{"compound": "ScMoO4", "space_group": "Pbcn", "method": "r2SCAN+U", "vibrational free energy at 50 K [meV atom⁻¹]": 69, "vibrational free energy at 100 K [meV atom⁻¹]": 68, "vibrational free energy at 200 K [meV atom⁻¹]": 61, "vibrational free energy at 298 K [meV atom⁻¹]": 47, "vibrational free energy at 600 K [meV atom⁻¹]": -33, "vibrational free energy at 1000 K [meV atom⁻¹]": -194}
{"compound": "SnO(SeO3)", "space_group": "Ima2, #46", "method": "r2SCAN meta-GGA", "vibrational free energy at 50 K [meV atom⁻¹]": 68, "vibrational free energy at 100 K [meV atom⁻¹]": 66, "vibrational free energy at 200 K [meV atom⁻¹]": 55, "vibrational free energy at 298 K [meV atom⁻¹]": 37, "vibrational free energy at 600 K [meV atom⁻¹]": -55, "vibrational free energy at 1000 K [meV atom⁻¹]": -231}
{"compound": "Zr3O3N2", "space_group": "Cmcm, #63", "method": "r2SCAN meta-GGA", "vibrational free energy at 50 K [meV atom⁻¹]": 70, "vibrational free energy at 100 K [meV atom⁻¹]": 68, "vibrational free energy at 200 K [meV atom⁻¹]": 61, "vibrational free energy at 298 K [meV atom⁻¹]": 46, "vibrational free energy at 600 K [meV atom⁻¹]": -35, "vibrational free energy at 1000 K [meV atom⁻¹]": -197}
{"compound": "barium peroxide", "space_group": "Pnma, #62", "method": "r2SCAN meta-GGA", "vibrational free energy at 50 K [meV atom⁻¹]": 47, "vibrational free energy at 100 K [meV atom⁻¹]": 44, "vibrational free energy at 200 K [meV atom⁻¹]": 27, "vibrational free energy at 298 K [meV atom⁻¹]": 1, "vibrational free energy at 600 K [meV atom⁻¹]": -120, "vibrational free energy at 1000 K [meV atom⁻¹]": -337}
{"compound": "DyNi(SO4)(OH)3", "space_group": "Pnma, #62", "method": "r2SCAN+U", "vibrational free energy at 50 K [meV atom⁻¹]": 137, "vibrational free energy at 100 K [meV atom⁻¹]": 135, "vibrational free energy at 200 K [meV atom⁻¹]": 128, "vibrational free energy at 298 K [meV atom⁻¹]": 116, "vibrational free energy at 600 K [meV atom⁻¹]": 48, "vibrational free energy at 1000 K [meV atom⁻¹]": -89}
{"compound": "Ba8V7O22 (barium vanadium oxide)", "space_group": "C2/m, #12", "method": "r2SCAN+U", "vibrational free energy at 50 K [meV atom⁻¹]": 58, "vibrational free energy at 100 K [meV atom⁻¹]": 56, "vibrational free energy at 200 K [meV atom⁻¹]": 42, "vibrational free energy at 298 K [meV atom⁻¹]": 21, "vibrational free energy at 600 K [meV atom⁻¹]": -82, "vibrational free energy at 1000 K [meV atom⁻¹]": -274}
{"compound": "Ga8BiAs7", "space_group": "F-43m", "method": "r2SCAN meta-GGA", "vibrational free energy at 50 K [meV atom⁻¹]": 31, "vibrational free energy at 100 K [meV atom⁻¹]": 27, "vibrational free energy at 200 K [meV atom⁻¹]": 8, "vibrational free energy at 298 K [meV atom⁻¹]": -23, "vibrational free energy at 600 K [meV atom⁻¹]": -158, "vibrational free energy at 1000 K [meV atom⁻¹]": -396}
{"compound": "Sr2MnUO6", "space_group": "P21/c", "method": "r2SCAN+U", "vibrational free energy at 50 K [meV atom⁻¹]": 51, "vibrational free energy at 100 K [meV atom⁻¹]": 48, "vibrational free energy at 200 K [meV atom⁻¹]": 36, "vibrational free energy at 298 K [meV atom⁻¹]": 14, "vibrational free energy at 600 K [meV atom⁻¹]": -91, "vibrational free energy at 1000 K [meV atom⁻¹]": -287}
{"compound": "BaCrP2O7", "space_group": "P-1, #2", "method": "r2SCAN+U", "vibrational free energy at 50 K [meV atom⁻¹]": 87, "vibrational free energy at 100 K [meV atom⁻¹]": 85, "vibrational free energy at 200 K [meV atom⁻¹]": 76, "vibrational free energy at 298 K [meV atom⁻¹]": 60, "vibrational free energy at 600 K [meV atom⁻¹]": -21, "vibrational free energy at 1000 K [meV atom⁻¹]": -180}
{"compound": "CuAl intermetallic", "space_group": "Pnma, #62", "method": "r2SCAN meta-GGA", "vibrational free energy at 50 K [meV atom⁻¹]": 39, "vibrational free energy at 100 K [meV atom⁻¹]": 36, "vibrational free energy at 200 K [meV atom⁻¹]": 22, "vibrational free energy at 298 K [meV atom⁻¹]": -3, "vibrational free energy at 600 K [meV atom⁻¹]": -120, "vibrational free energy at 1000 K [meV atom⁻¹]": -334}
{"compound": "Sr2YFe3O8 (strontium yttrium iron oxide)", "space_group": "P4/mmm, #123", "method": "r2SCAN+U", "vibrational free energy at 50 K [meV atom⁻¹]": 58, "vibrational free energy at 100 K [meV atom⁻¹]": 56, "vibrational free energy at 200 K [meV atom⁻¹]": 46, "vibrational free energy at 298 K [meV atom⁻¹]": 27, "vibrational free energy at 600 K [meV atom⁻¹]": -67, "vibrational free energy at 1000 K [meV atom⁻¹]": -249}
{"compound": "NaErSe2 (sodium erbium selenide)", "space_group": "R-3m, #166", "method": "r2SCAN meta-GGA", "vibrational free energy at 50 K [meV atom⁻¹]": 23, "vibrational free energy at 100 K [meV atom⁻¹]": 18, "vibrational free energy at 200 K [meV atom⁻¹]": -5, "vibrational free energy at 298 K [meV atom⁻¹]": -40, "vibrational free energy at 600 K [meV atom⁻¹]": -190, "vibrational free energy at 1000 K [meV atom⁻¹]": -450}
{"compound": "Cu3MnSe4 (copper manganese selenide)", "space_group": "P-43m, #215", "method": "r2SCAN meta-GGA", "vibrational free energy at 50 K [meV atom⁻¹]": 27, "vibrational free energy at 100 K [meV atom⁻¹]": 22, "vibrational free energy at 200 K [meV atom⁻¹]": 0.0, "vibrational free energy at 298 K [meV atom⁻¹]": -33, "vibrational free energy at 600 K [meV atom⁻¹]": -179, "vibrational free energy at 1000 K [meV atom⁻¹]": -431}
{"compound": "La4Ni3O8", "space_group": "I4/mmm", "method": "r2SCAN+U", "vibrational free energy at 50 K [meV atom⁻¹]": 49, "vibrational free energy at 100 K [meV atom⁻¹]": 47, "vibrational free energy at 200 K [meV atom⁻¹]": 34, "vibrational free energy at 298 K [meV atom⁻¹]": 13, "vibrational free energy at 600 K [meV atom⁻¹]": -93, "vibrational free energy at 1000 K [meV atom⁻¹]": -290}
{"compound": "CaCu5-type YFe5", "space_group": "P6/mmm", "method": "r2SCAN meta-GGA", "vibrational free energy at 50 K [meV atom⁻¹]": 33, "vibrational free energy at 100 K [meV atom⁻¹]": 30, "vibrational free energy at 200 K [meV atom⁻¹]": 13, "vibrational free energy at 298 K [meV atom⁻¹]": -15, "vibrational free energy at 600 K [meV atom⁻¹]": -142, "vibrational free energy at 1000 K [meV atom⁻¹]": -370}
{"compound": "MgHfNi2Bi2 intermetallic", "space_group": "I-42d, #122", "method": "r2SCAN meta-GGA", "vibrational free energy at 50 K [meV atom⁻¹]": 27, "vibrational free energy at 100 K [meV atom⁻¹]": 23, "vibrational free energy at 200 K [meV atom⁻¹]": 2, "vibrational free energy at 298 K [meV atom⁻¹]": -29, "vibrational free energy at 600 K [meV atom⁻¹]": -171, "vibrational free energy at 1000 K [meV atom⁻¹]": -418}